Simulation summary

silicon, tellurium–carbon defect pair (Te_Si–C_Si)
functional: HSE06
remark: shallow levels aren't counted
highest stable charge: 1 e
lowest stable charge: 0 e

monoclinic intermetallic Zr₃Cu₄Zn₄ (space group C2/m, No. 12)
functional: r2SCAN
nearest neighbours (Cu–Cu): 2.40 Å
nearest neighbours (Cu–Zn): 2.43 Å
nearest neighbours (Zr–Cu): 2.73 Å
nearest neighbours (Zr–Zn): 2.86 Å

monoclinic SnH₃F₉ (space group Cc, No. 9)
functional: r2SCAN+rVV10
energy above hull: 36 meV/atom
cohesive energy: 3.20 eV/atom
density: 3.30 g/cm³
formation energy with spin-orbit coupling: -1.779 eV/atom

monoclinic magnesium nickel oxide (MgNi₂O₃) (space group C2/m, No. 12)
functional: MACE-MPA-0 (machine-learned potential)
bulk modulus: 173 GPa

ScSbPo3 (space group R3m), temperature: 300
functional: r2SCAN+rVV10
lattice thermal conductivity in its best direction at 300 K by the Boltzmann equation in r2SCAN: 2.78 W/(m K)
mean lattice thermal conductivity with one isotope of each element at 300 K by the Boltzmann equation in r2SCAN: 2.21 W/(m K)
share of the heat-carrying phonons' scattering that is by four-phonon collisions at 300 K by the Boltzmann equation in r2SCAN: 11.0 %
free path beyond which half of the heat is carried at 300 K by the Boltzmann equation in r2SCAN: 21.1 nm
lattice thermal conductivity along a at 300 K by the Boltzmann equation in r2SCAN: 2.78 W/(m K)
lattice thermal conductivity along b at 300 K by the Boltzmann equation in r2SCAN: 2.78 W/(m K)

monoclinic yttrium copper scandium telluride (YCu₂ScTe₄) (space group P2/m, No. 10), electrons in the conduction band
functional: r2SCAN+SOC
remark: The undoped crystal's own electrons and holes change the coefficient by 10 μV/K or more up to 10¹⁸ per cm³ at 300 K, up to 10¹⁹ at 600 K and up to 10²⁰ at 900 K, and the second set's often at heavier doping and lower temperature too. Those values, of which some even have their sign reversed, hang on the gap, and on giving electrons and holes the same relaxation time. r2SCAN usually makes a gap too narrow. HSE06 gives these bands a gap of 0.49 eV
Seebeck coefficient at 900 K (doping 1e+18 per cm³): 42 μV/K
Seebeck coefficient at 900 K (doping 1e+19 per cm³): -18 μV/K
Seebeck coefficient at 900 K (doping 1e+20 per cm³): -186 μV/K
Seebeck coefficient at 900 K (doping 1e+21 per cm³): -130 μV/K

RbLi2P (space group Pmmn)
functional: r2SCAN
energy above hull: 0.0 meV/atom
cohesive energy: 2.47 eV/atom
density: 2.32 g/cm³

cubic cadmium aluminum nitride (CdAl₃N) (space group Pm3̄m, No. 221)
functional: r2SCAN
calculated band gap: 0.00 eV